- orthorhombic Mg2SO [Cmmm]: DFT (LDA) cell volume V (16 atoms) 268.8 Å³